Computed values

Within r2SCAN, LiNbO3-type zinc metatitanate (R3c) is found to have a volume of the conventional unit cell (hexagonal axes) of 307.8 Å³ and a number of formula units Z of 6.
Within MACE-MPA-0 (machine-learned potential), tetragonal ordered PbHf0.5Ti0.5O3 (P4/mmm) is found to have a volume of the conventional unit cell (10 atoms) of 134.7 Å³.
hexagonal BNi4Sr (P6/mmm) was studied in r2SCAN, where its volume of the conventional unit cell (12 atoms) equals 154.7 Å³.
trigonal F6Li2Te (P-31m) was studied in PET-MAD-S 1.6 (machine-learned potential), where its volume of the conventional unit cell (Z = 1) equals 102.5 Å³.
Within r2SCAN, Hg3SnSeTe3 (P4/mmm) is found to have a volume of the conventional unit cell (8 atoms) of 224.7 Å³.
Within PBE, Ta3RuC2 (P63/mmc) is found to have a volume of the conventional unit cell (Z = 2) of 155.4 Å³.
Within r2SCAN, orthorhombic NNbO3Ti (Imm2) is found to have a volume of the conventional unit cell (Z = 2) of 147.1 Å³ and a volume per atom of 12.26 Å³.
Within PBE, hexagonal As3CuZr5 (P6_3/mcm) is found to have a volume of the conventional unit cell of 331.4 Å³, a number of atoms in the cell of 18 and a volume per atom of 18.41 Å³.
Hf2TiRh3 (P4/mmm) was studied in PBEsol, where its volume of the conventional unit cell equals 96.13 Å³ and its number of formula units Z equals 1.
cubic CoRhTaZn (F-43m) was studied in PET-OMat-S (machine-learned potential), where its volume of the conventional unit cell equals 225.3 Å³ and its number of atoms in the cell equals 16.
tetragonal BrN2SnTh2 (P4/nmm) was studied in r2SCAN, where its volume of the conventional unit cell equals 272.4 Å³ and its number of formula units Z equals 2.
Within LDA, elpasolite cesium sodium yttrium fluoride (Fm-3m) is found to have a volume of the conventional unit cell of 677.8 Å³, a number of formula units Z of 4 and a volume per atom of 16.94 Å³.